DFT results

rhombohedral C1 Rh2 V2 (space group R3̄m, No. 166)
functional: r2SCAN meta-GGA
first-neighbor distance r(V–C): 1.99 Å
first-neighbor distance r(V–Rh): 2.59 Å

monoclinic Cr1 K2 S3 (space group C2/c, No. 15)
functional: r2SCAN+SOC
m_orb(Cr) for M ∥ b: -0.026 μB

Sr3YTi2O9 (space group P-3m1)
functional: r2SCAN meta-GGA
ρλ product along the least favorable axis: 82.1 ×10⁻¹⁶ Ω m²
charge-current spin polarization P_j: -100 %

NbVO4 (space group C2221)
functional: r2SCAN+U
net magnetic moment μ: 0.33 μB per atom

trigonal Ag3 Mg4 Rh2 (space group P3̄m1, No. 164)
functional: r2SCAN meta-GGA
compression modulus: 97 GPa

monoclinic C₅H₆FN₃O₃ (space group P2₁/m, No. 11)
functional: r2SCAN+rVV10
elastic constant C46: 0.0 GPa

rhombohedral B1 Se3 Te4 Y8 (space group R3̄m, No. 166)
functional: r2SCAN+rVV10
elastic constant C11: 131 GPa
elastic constant C12: 35.5 GPa
elastic constant C13: 51.8 GPa
elastic constant C33: 121 GPa
elastic constant C44: 58.0 GPa
elastic constant C14: -19.4 GPa

orthorhombic Bi1 O3 Rh1 (space group Pnma, No. 62)
functional: r2SCAN+SOC
remark: The undoped crystal's own electrons and holes change the coefficient by 10 μV/K or more up to 10¹⁹ per cm³ at 600 K and up to 10²⁰ at 900 K, and the second set's often at heavier doping and lower temperature too. Those values, of which some even have their sign reversed, hang on the gap, and on giving electrons and holes the same relaxation time. r2SCAN usually makes a gap too narrow. HSE06 gives these bands a gap of 1.65 eV
S_a (undoped, 300 K): -231 μV/K
S_a (undoped, 600 K): -176 μV/K
S_a (undoped, 900 K): -157 μV/K
intrinsic Seebeck coefficient along the b axis at room temperature: 540 μV/K
intrinsic Seebeck coefficient along the b axis at 600 K: 260 μV/K
intrinsic Seebeck coefficient along the b axis at 900 K: 117 μV/K

orthorhombic Ag1 Rh1 Zn6 (space group Pmm2, No. 25)
functional: r2SCAN meta-GGA
average Bader volume of Rh: 18.0 Å^3
average Bader volume of Ag: 17.4 Å^3
average Bader volume of Zn: 12.9 Å^3

MnPd2 (space group Pnma)
functional: r2SCAN meta-GGA
largest spin magnetic moment in an atom-centered sphere: 4.16 μB
altermagnetic stabilisation energy, min E_other − min E_AM: -56 meV per magnetic atom
experimental value: ordered moment 4 μB (orthorhombic, powder, for Mn, sample with 32 at% Mn, neutron diffraction)

Cs2Sn2Br4ClI (space group Amm2)
functional: DFT-LDA
volume: 36.6 Å³ per atom

monoclinic Ba1 Ge1 Rh1 (space group P2₁/c, No. 14)
functional: r2SCAN meta-GGA
number of electrons in occupied 5p states per Ba atom: 6.0
centre of gravity of the occupied Ba 5p states with respect to the Fermi energy: -13.81 eV
number of electrons in occupied 4d states per Rh atom: 8.6
centre of gravity of the occupied Rh 4d states with respect to the Fermi energy: -2.40 eV
number of electrons in occupied 4s states per Ge atom: 1.6
centre of gravity of the occupied Ge 4s states with respect to the Fermi energy: -8.66 eV

tetragonal Hf1 Pt2 Y1 (space group P4/mmm, No. 123)
functional: HSE06 hybrid DFT
remark: doubtful
near-Fermi-level density of states (DOS, window half-width ≈ 0.2 eV): 0.503 states/eV per atom

MgRh2Zn (space group P4/mmm)
functional: r2SCAN meta-GGA
DOS(E_F): 0.48 per eV per atom

BaBi2O6 (space group P-31m)
functional: r2SCAN meta-GGA
κ_L along a at room temperature (BTE, r2SCAN): 4.94 W/m-K
r2SCAN lattice thermal conductivity κ_L in the b direction at room temperature from the phonon Boltzmann equation: 4.94 W/m-K
c-axis lattice thermal conductivity at room temperature from the Boltzmann transport equation with r2SCAN: 2.61 W/m-K
Λ at κ_cum/κ_L = 0.5 (r2SCAN phonon BTE, 300 K): 21.5 nm
isotopically pure average lattice thermal conductivity at room temperature (r2SCAN, BTE): 4.17 W/m-K
fractional four-phonon contribution to the inverse lifetime of heat-carrying phonons at room temperature from Boltzmann transport theory at the r2SCAN level: 6.7 %

monoclinic Cu1 P1 S4 (space group C2/c, No. 15)
functional: r2SCAN+rVV10
principal component of the electric field gradient at the copper site: -6.93 ×10²¹ V/m²
asymmetry parameter of the electric field gradient at Cu: 0.17
abs(C_Q) for Cu: 36.9 MHz
Cu NQR frequency ν_NQR (highest line): 18.5 MHz
principal component of the electric field gradient at the phosphorus site: -0.74 ×10²¹ V/m²
asymmetry parameter of the electric field gradient at P: 0.38